Simulation summary

MoMn4Ru in F-43m, 99Ru Mössbauer spectrum | r2SCAN | δ(Ru) relative to metallic Ru: -0.20 mm/s | Mössbauer quadrupole coupling of ruthenium: -0.19 mm/s | EFG tensor eigenvalue V_zz for Ru: -2.43 ×10²¹ V/m² | asymmetry parameter η of the Ru EFG tensor: 0.86
calcium magnesium zinc oxide CaMg6ZnO8 in P4/mmm, calculated at 300 K | r2SCAN | κ_ph: 12 W/m·K | isotopically pure κ_ph: 12 W/m·K | lattice thermal conductivity at a grain size of 100 nm: 6.4 W/m·K | lattice thermal diffusivity (D_lat): 3.6 mm²/s | isochoric heat capacity per unit volume: 3.22 MJ/(m³ K) | heat-capacity-weighted anharmonic phonon linewidth as a percentage of frequency: 2.1
calcium iodide/CdPSe3 vdW heterojunction | r2SCAN+rVV10 with HSE06 band edges | conduction band offset (top layer relative to the bottom layer): 1.42 eV
RuCl2F5 in P-1 | HSE06 | calculated E_g (one spin channel): 0.73 eV
Fe2OF3 in Imma | r2SCAN+U | average electron effective mass: 4.60 mₑ
AuSb2O6 in P21/c | r2SCAN | volume scaling exponent of the magnetic moment: -1.18 | hydrostatic bulk modulus: 155 GPa
amorphous Si52Al35Y13 oxynitride with 15% N | r2SCAN+rVV10 (remark: a learned potential made the glass) | harmonic specific heat at 500 K: 0.869 J/(g K) | harmonic specific heat at 600 K: 0.920 J/(g K)
Zr-Rh compound ZrRh2 in Fd-3m | PBEsol | ν_H: 0.301 | v_L (polycrystal): 5.940 km s⁻¹ | speed of sound (shear waves, polycrystal): 3.170 km s⁻¹ | θ_D from elastic constants: 417.9 K
cesium silver vanadium telluride Cs2Ag2VTe4 in C222 | HSE06 | calculated VBM–CBM gap: 0.87 eV
Fe-Sn compound FeSn2 in I4/mcm, calculated at 600 K | r2SCAN (remark: metallic, and in good metals electrons carry most of the heat; by PBEsol, their part is 21 W/(m K) at 300 K; the lattice part leaves out scattering by electrons, so may be too high) | a-axis lattice thermal conductivity: 2.3 W/m·K | lattice thermal conductivity along the b axis: 2.3 W/m·K | lattice thermal conductivity κ_l in the c direction: 2.9 W/m·K
Ca2GaAlO5 in Ima2 | r2SCAN | B/G ratio: 1.93 | longitudinal wave velocity: 7.85 km s⁻¹ | transverse speed of sound: 4.34 km s⁻¹ | average sound velocity: 4.84 km s⁻¹ | Debye temperature: 638 K | amorphous limit of the lattice thermal conductivity: 1.8 W/m·K
tungsten manganese boride W5MnB18 in P3m1 | LDA | formation enthalpy: -0.27 eV atom⁻¹
Nb-Au compound Nb4Au in Fmmm | r2SCAN (remark: metallic, and in good metals electrons carry most of the heat) | B/G ratio: 4.13 | longitudinal wave velocity: 4.70 km s⁻¹ | transverse speed of sound: 2.01 km s⁻¹ | average sound velocity: 2.27 km s⁻¹ | Debye temperature: 259 K | amorphous limit of the lattice thermal conductivity: 0.71 W/m·K
C23H15NO in P-1 | r2SCAN+rVV10 | EFG tensor eigenvalue V_zz for O: -17.7 ×10²¹ V/m² | asymmetry parameter η of the O EFG tensor: 0.15 | magnitude of C_Q(O): 10.9 MHz | highest-frequency O NQR line: 3.26 MHz | EFG tensor eigenvalue V_zz for N: -10.4 ×10²¹ V/m² | asymmetry parameter η of the N EFG tensor: 0.45
SrMn2O6 in P-31m | r2SCAN+U | bulk resistivity times mean free path along the axis where the product is largest: 60.9 ×10⁻¹⁶ Ω m² | spin polarisation of the current: 100 %
lanthanum silver fluoride LaAgF4 in P4/mmm | r2SCAN | median photon energy of the optical transitions: 11.93 eV
Hf2TiSnSe8 in C2/m | rVV10 (remark: doubtful: the cell and its end members may not have kept one structure) | HfSnSe4–HfTiSe4 mixing energy (P-3m1 endmembers as reference): 17.93 meV per atom
film of silver(111) on tantalum disilicide (10−11) | r2SCAN+rVV10 | W_sep: 2.36 J/m² | W_adh (upper limit 2 × metal surface energy): 2.36 J/m² | equilibrium wetting angle θ_eq: 25 deg | vertical distance across the interface: 1.80 Å
ZrV(PO4)3 in R3c | r2SCAN + spin-orbit coupling | spin splitting of the valence band: 0.00 meV | conduction band spin-splitting energy: 0.00 meV
ordered MgS0.25Se0.75 in Pm-3m, pressure: 9 GPa | PBEsol | lowest optical-branch frequency at the BZ center (negative for an imaginary mode): 76.60 cm-1 | orientation-averaged phonon thermal conductivity at 300 K: 20.05 W/m·K | average lattice thermal conductivity of the isotopically pure crystal at 300 K: 20.97 W/m·K
Rb8Sb2Se in Immm | r2SCAN+rVV10 | stiffness matrix element C11: 27.4 GPa | stiffness matrix element C12: 10.0 GPa | stiffness matrix element C13: 5.2 GPa | stiffness matrix element C22: 20.8 GPa | stiffness matrix element C23: 11.2 GPa | stiffness matrix element C33: 19.0 GPa
La-Au-Ga compound LaAu3Ga2 in C2/m | r2SCAN | ε_2^inter(3 eV): 9.3 | ε_2^inter(5 eV): 7.7
Y-Au-Ga compound YAu11Ga in C2/m | r2SCAN | CIELAB lightness L*: 83 | CIE 1976 a* coordinate: 2 | CIELAB b*: 12 | chroma C*: 12
zirconium indium aluminum nitride Zr4InAlN2 in P-6m2 | r2SCAN | bulk resistivity times mean free path along the axis where the product is largest: 31.9 ×10⁻¹⁶ Ω m²
Li2HgTe2 in I4/mmm | HSE06 | calculated minimum direct energy gap: 1.219 eV | median photon energy of the optical transitions: 5.212 eV
orthorhombic disilicon dinitride oxide (100)/orthorhombic TaVO5(100) | r2SCAN+rVV10 | shortest distance across the interface: 1.61 Å
HfIn2Tl in I-4m2 | HISS | compression modulus: 84 GPa
zinc-blende SiGe in F-43m, Sn on Ge's site next to interstitial H, an ordered alloy | r2SCAN (remark: Sn_Ge–H_i(+1) can rearrange into a lower defect) | metastable (+/0) defect level above the top of the valence band: 0.31 eV
Fe8N in I4/mmm, (101) surface, 4.1 Å film | PBEsol | magnetization M: 2.13 μB/atom
Sr-Pt-Sn compound SrPt2Sn2 in P21/m | r2SCAN | Re(ε) at 633 nm: -12 | ε″(633 nm): 16
tin oxide SnO2 in Fd-3m | r2SCAN | calculated density: 5.597 g/cm³ | average nearest-neighbour interatomic distance: 2.100 Å | a: 8.944 Å | mean distance between the oxygen site and the 3 closest atoms: 2.100 Å; vs observed: SnO2 (cassiterite, P42/mnm): density = 6.99 g/cm³ (pure material)
BaCaP4O12 in P21/c | r2SCAN | B/G ratio: 1.65 | longitudinal wave velocity: 4.88 km s⁻¹ | transverse speed of sound: 2.83 km s⁻¹ | average sound velocity: 3.14 km s⁻¹ | Debye temperature: 386 K | amorphous limit of the lattice thermal conductivity: 1.0 W/m·K